First-principles data

Formula; Space group; Method; Volume of the conventional unit cell (Z = 2) [Å³]
LiCu3S2; P21; r2SCAN meta-GGA; 211.6